DFT results

Q: What does DFT (r2SCAN) give for Au₂MgY₂ in No. 127?
A: The optical absorption per unit volume of a small spherical particle in water between 400 and 700 nm is 28 μm²/μm³ and the optical absorption per unit volume of a small spherical particle in water between 700 and 1350 nm is 5.1 μm²/μm³.

Q: What does r2SCAN+U give for Cs₂O₁₂TaU₃ in No. 12?
A: The conduction-band density-of-states effective mass is 22 m_e, the N_c at 300 K is 2.6e+21 cm^-3, the splitting between the lowest CB and the next like-spin CB is 0.00 eV, the effective hole mass for density of states calculations is 23 m_e, the effective density of states for holes at T = 300 K is 2.7e+21 cm^-3 and the energy offset ΔE to the next same-spin valence band is 0.98 eV.